First-principles data

[r2SCAN] CrGeHf [Pnma]: site-averaged Cr spin moment (incl. induced contributions) = 2.66 μB
[r2SCAN] MnRu [Pm-3m]: site-averaged Mn spin moment (incl. induced contributions) = 3.13 μB